We ran r²SCAN+rVV10 on Ge5Te4S (space group Imm2) and found that its unit cell volume is 516.8 Å³ and its number of formula units Z is 2.

When NbV5Cr6 (space group Immm) is calculated with DFT-r2SCAN, the unit-cell volume is 317.5 Å³, the number of formula units Z is 2 and the volume per atom is 13.23 Å³.

When Lu3Cr6NiC2 (space group Cmcm) is calculated with DFT-PBE, the cell volume V is 678.7 Å³, the number of atoms in the cell is 48 and the volume per atom is 14.14 Å³.

When Zn3Sn3SbP5 (space group Cm) is calculated with DFT-PBEsol (remark: doubtful: it relaxed to a cell whose proportions differ from the given one's by over 8%), the volume of the unit cell (24 atoms) is 565.4 Å³.

We ran PET-OMAD-S (machine-learned potential) on Zr6ZnBiSb (space group P-6) and found that its volume of the unit cell is 194.9 Å³ and its number of formula units Z is 1.

We ran rev-vdW-DF2 on W2S3Te (space group C2/m) and found that its unit-cell volume is 474.9 Å³ and its number of formula units Z is 4.

We ran MACE-MPA-0 (machine-learned potential) on Ti2VIr2CuGa2 (space group P-4m2) and found that its volume of the unit cell is 114.6 Å³ and its number of formula units Z is 1.

We ran DFT-PBEsol on GaNbO4 (space group Cmmm) and found that its cell volume V (12 atoms) is 130.6 Å³ and its volume per atom is 10.89 Å³.